Computed values

| Compound | Symmetry | System | Theory | Result |
|---|---|---|---|---|
| Ba₂CaSnTe₄ | P2/m, monoclinic | holes in the valence band | r²SCAN + spin-orbit coupling | Seebeck coefficient at 300 K (doping 1e+18 per cm³) 525 μV/K; Seebeck coefficient at 300 K (doping 1e+19 per cm³) 337 μV/K; Seebeck coefficient at 300 K (doping 1e+20 per cm³) 203 μV/K; Seebeck coefficient at 300 K (doping 1e+21 per cm³) 86 μV/K |
| Mg3ZnO4 | P4/mmm | -1.5% uniaxial strain along [100] | PET-MAD-S 1.6 (machine-learned potential) | volume 9 Å³ per atom |